Computed values

KLi₄NbO₅ (No. 2), oxygen self-interstitial (Oᵢ)
functional: r2SCAN with HSE06 band edges
ε(-1/-2) − Ev: 3.14 eV
Ec − ε(-1/-2): 2.46 eV

UO₂Cl₂ (No. 62), chlorine on the oxygen site (Cl_O), Wyckoff 4c, x = 0.3, y = 0.25, z = 0.94
functional: r2SCAN with HSE06 band edges
ε(+1/0) − Ev: 1.44 eV
Ec − ε(+1/0): 1.99 eV
ε(0/-1) − Ev: 3.25 eV
Ec − ε(0/-1): 0.18 eV

Be₂GeSiP₄ (No. 82), oxygen-for-phosphorus substitution (O_P)
functional: r2SCAN with HSE06 band edges
ε(+1/0) − Ev: 0.57 eV
Ec − ε(+1/0): 1.00 eV
ε(0/-1) − Ev: 1.15 eV
Ec − ε(0/-1): 0.43 eV

MgO (No. 225), lithium–lithium defect pair (Li_Mg–Li_Mg)
functional: PBE0
ε(0/-1) − Ev: 0.97 eV
ε(-1/-2) − Ev: 1.40 eV

Sn(IO₃)₄ (No. 2), chlorine-for-oxygen substitution (Cl_O), 2i site at (0.27, 0.14, 0.55)
functional: DFT-HSE06
ε(+1/-1) − Ev: 2.61 eV
Ec − ε(+1/-1): 1.60 eV

BaAl(BO₃)F₂ (No. 190), silicon-for-aluminum substitution (Si_Al)
functional: DD-RSH-CAM
ε(+1/-1) − Ev: 8.38 eV
Ec − ε(+1/-1): 2.57 eV
ε(-1/-2) − Ev: 9.16 eV
Ec − ε(-1/-2): 1.79 eV

Zn2SeS (P-4m2), Zn vacancy
functional: r2SCAN with HSE06 band edges
ε(+2/0) − Ev: 0.23 eV
Ec − ε(+2/0): 2.53 eV
ε(-1/-2) − Ev: 1.27 eV
Ec − ε(-1/-2): 1.49 eV

C₁₄H₁₄N₁₂O₆Zn (No. 2), nitrogen vacancy (V_N), 2i site at (0.0, 0.1, 0.24)
functional: DFT-HSE06
remark: further charges may be stable
ε(0/-1) − Ev: 2.90 eV
Ec − ε(0/-1): 1.24 eV

glassy Ca₁₀Mg₁₀O₆₀Si₂₀, chromium-for-magnesium substitution (Cr_Mg), ⟨…⟩ over sites
functional: DFT-HSE06
remark: this method failed its lab check; a learned potential made the glass; HSE06 spreads holes too much in silica; the carrier often lies away from the defect
ε(+3/+1) − Ev: 0.26 eV
Ec − ε(+3/+1): 5.47 eV

ScOCl (Pmmn), interstitial Sc
functional: r2SCAN+rVV10 with HSE06 band edges
remark: further charges may be stable
ε(+3/+2) − Ev: 3.10 eV
Ec − ε(+3/+2): 2.90 eV
ε(+2/+1) − Ev: 4.28 eV
Ec − ε(+2/+1): 1.72 eV
ε(+1/0) − Ev: 5.11 eV
Ec − ε(+1/0): 0.89 eV

AuGeAs (No. 5), carbon-for-arsenic substitution (C_As)
functional: r2SCAN with HSE06 band edges
ε(0/-1) − Ev: 0.00 eV
Ec − ε(0/-1): 0.45 eV

Ba₂LaTaO₆ (No. 12), zirconium-for-lanthanum substitution (Zr_La)
functional: r2SCAN with HSE06 band edges
remark: further charges may be stable
ε(+1/0) − Ev: 4.95 eV